First-principles data

According to mBEEF, orthorhombic Mg₁₄GaSn (Amm2) has an average DOS within approximately ±0.4 eV of the Fermi level of 0.356 states/eV per atom. According to r2SCAN meta-GGA, monoclinic Mg₅MnS₆ (C2/m) has a 46 component of the elastic stiffness tensor in Voigt notation of -2.5 GPa.